Computed values

| Compound | Space group | Functional | ΔHf [eV atom⁻¹] |
|---|---|---|---|
| W6Si3C2N | P2 | HSE06 | 0.11 |